Ga<sub>2</sub>AlAsTe<sub>3</sub> (Cm), negative charge carriers (e⁻) | r2SCAN + SOC (remark: The undoped crystal's own electrons and holes change the coefficient by 10 μV/K or more up to 10¹⁸ per cm³ at 600 K and up to 10¹⁹ at 900 K, and the second set's often at heavier doping and lower temperature too. Those values hang on the gap, and on giving electrons and holes the same relaxation time. r2SCAN usually makes a gap too narrow. HSE06 gives these bands a gap of 0.75 eV) | maximum power factor divided by relaxation time at 300 K 9.9 ×10¹⁰ W/(m K² s) | maximum power factor divided by relaxation time at 600 K 30 ×10¹⁰ W/(m K² s) | maximum power factor divided by relaxation time at 900 K 54 ×10¹⁰ W/(m K² s)
ferroelectric caesium dihydrogen arsenate, negative charge carriers (e⁻) | r2SCAN + SOC | maximum power factor divided by relaxation time at 300 K 3.0 ×10¹⁰ W/(m K² s) | maximum power factor divided by relaxation time at 600 K 8.2 ×10¹⁰ W/(m K² s) | maximum power factor divided by relaxation time at 900 K 15 ×10¹⁰ W/(m K² s)
CuAlZrS<sub>4</sub> (Imma), negative charge carriers (e⁻) | HSE06 + SOC | maximum power factor divided by relaxation time at 300 K 3.2 ×10¹⁰ W/(m K² s) | maximum power factor divided by relaxation time at 600 K 10 ×10¹⁰ W/(m K² s) | maximum power factor divided by relaxation time at 900 K 20 ×10¹⁰ W/(m K² s)
Ag<sub>2</sub>InGaTe<sub>4</sub> (I-4), free holes | r2SCAN + SOC (remark: The undoped crystal's own electrons and holes change the coefficient by 10 μV/K or more up to 10¹⁸ per cm³ at 600 K and up to 10¹⁹ at 900 K, and the second set's often at heavier doping and lower temperature too. Those values hang on the gap, and on giving electrons and holes the same relaxation time. r2SCAN usually makes a gap too narrow. HSE06 gives these bands a gap of 0.93 eV) | maximum power factor divided by relaxation time at 300 K 5.3 ×10¹⁰ W/(m K² s) | maximum power factor divided by relaxation time at 600 K 17 ×10¹⁰ W/(m K² s) | maximum power factor divided by relaxation time at 900 K 31 ×10¹⁰ W/(m K² s)
MgHgTe2 (Pmn21), holes | r2SCAN + SOC (remark: The undoped crystal's own electrons and holes change the coefficient by 10 μV/K or more up to 10¹⁸ per cm³ at 900 K, and the second set's often at heavier doping and lower temperature too. Those values hang on the gap, and on giving electrons and holes the same relaxation time. r2SCAN usually makes a gap too narrow. HSE06 gives these bands a gap of 1.14 eV) | maximum power factor divided by relaxation time at 300 K 7.4 ×10¹⁰ W/(m K² s) | maximum power factor divided by relaxation time at 600 K 17 ×10¹⁰ W/(m K² s) | maximum power factor divided by relaxation time at 900 K 27 ×10¹⁰ W/(m K² s)
TlC<sub>6</sub>OF<sub>5</sub> (P-1), negative charge carriers (e⁻) | HSE06 + SOC | maximum power factor divided by relaxation time at 300 K 3.5 ×10¹⁰ W/(m K² s) | maximum power factor divided by relaxation time at 600 K 9.4 ×10¹⁰ W/(m K² s) | maximum power factor divided by relaxation time at 900 K 16 ×10¹⁰ W/(m K² s)
NaReO4 (I41/a), electrons | HSE06 + SOC | maximum power factor divided by relaxation time at 300 K 7.3 ×10¹⁰ W/(m K² s) | maximum power factor divided by relaxation time at 600 K 14 ×10¹⁰ W/(m K² s) | maximum power factor divided by relaxation time at 900 K 18 ×10¹⁰ W/(m K² s)
stannite Cu2HgSiTe4 (I-42m), holes | r2SCAN + SOC (remark: The undoped crystal's own electrons and holes change the coefficient by 10 μV/K or more up to 10¹⁸ per cm³ at 300 K, up to 10¹⁹ at 600 K and up to 10²⁰ at 900 K, and the second set's often at heavier doping and lower temperature too. Those values, of which some even have their sign reversed, hang on the gap, and on giving electrons and holes the same relaxation time. r2SCAN usually makes a gap too narrow. HSE06 gives these bands a gap of 0.65 eV) | largest ratio of power factor to scattering time at 300 K with a thermopower of at least 100 μV/K in magnitude 4.9 ×10¹⁰ W/(m K² s) | largest ratio of power factor to scattering time at 600 K with a thermopower of at least 100 μV/K in magnitude 17 ×10¹⁰ W/(m K² s)
CaMgGe (Pnma), negative charge carriers (e⁻) | r2SCAN + SOC (remark: The undoped crystal's own electrons and holes change the coefficient by 10 μV/K or more up to 10¹⁸ per cm³ at 300 K, up to 10¹⁹ at 600 K and up to 10²⁰ at 900 K, and the second set's often at heavier doping and lower temperature too. Those values hang on the gap, and on giving electrons and holes the same relaxation time. r2SCAN usually makes a gap too narrow. HSE06 gives these bands a gap of 0.27 eV) | largest ratio of power factor to scattering time at 300 K with a thermopower of at least 100 μV/K in magnitude 13 ×10¹⁰ W/(m K² s)
LiZnPO4 (Pna21), holes | r2SCAN + SOC | maximum power factor divided by relaxation time at 300 K 13 ×10¹⁰ W/(m K² s) | maximum power factor divided by relaxation time at 600 K 18 ×10¹⁰ W/(m K² s) | maximum power factor divided by relaxation time at 900 K 18 ×10¹⁰ W/(m K² s)
cadmium oxyorthosilicate (Cd<sub>3</sub>SiO<sub>5</sub>) (P4/nmm), free holes | r2SCAN + SOC | maximum power factor divided by relaxation time at 300 K 30 ×10¹⁰ W/(m K² s) | maximum power factor divided by relaxation time at 600 K 63 ×10¹⁰ W/(m K² s) | maximum power factor divided by relaxation time at 900 K 79 ×10¹⁰ W/(m K² s)
Ca<sub>5</sub>GeSe<sub>6</sub> (C2/m), free holes | r2SCAN + SOC | maximum power factor divided by relaxation time at 300 K 11 ×10¹⁰ W/(m K² s) | maximum power factor divided by relaxation time at 600 K 19 ×10¹⁰ W/(m K² s) | maximum power factor divided by relaxation time at 900 K 22 ×10¹⁰ W/(m K² s)
CaAg<sub>2</sub>GeSe<sub>4</sub> (I222), free holes | HSE06 + SOC | maximum power factor divided by relaxation time at 300 K 3.1 ×10¹⁰ W/(m K² s) | maximum power factor divided by relaxation time at 600 K 8.7 ×10¹⁰ W/(m K² s) | maximum power factor divided by relaxation time at 900 K 16 ×10¹⁰ W/(m K² s)
Ag2BeGeS4 (I-4), electrons | HSE06 + SOC | maximum power factor divided by relaxation time at 300 K 5.0 ×10¹⁰ W/(m K² s) | maximum power factor divided by relaxation time at 600 K 15 ×10¹⁰ W/(m K² s) | maximum power factor divided by relaxation time at 900 K 25 ×10¹⁰ W/(m K² s)
C54 RuAl<sub>2</sub>, free holes | r2SCAN + SOC (remark: The undoped crystal's own electrons and holes change the coefficient by 10 μV/K or more up to 10¹⁸ per cm³ at 300 K, up to 10¹⁹ at 600 K and up to 10¹⁹ at 900 K, and the second set's often at heavier doping and lower temperature too. Those values hang on the gap, and on giving electrons and holes the same relaxation time. HSE06 gives these bands a gap of 0.58 eV) | largest ratio of power factor to scattering time at 900 K with a thermopower of at least 100 μV/K in magnitude 10 ×10¹⁰ W/(m K² s)
B1 holmium monoarsenide, free holes | HSE06 hybrid DFT | maximum power factor divided by relaxation time at 300 K 1.8 ×10¹⁰ W/(m K² s) | maximum power factor divided by relaxation time at 600 K 5.6 ×10¹⁰ W/(m K² s) | maximum power factor divided by relaxation time at 900 K 10 ×10¹⁰ W/(m K² s)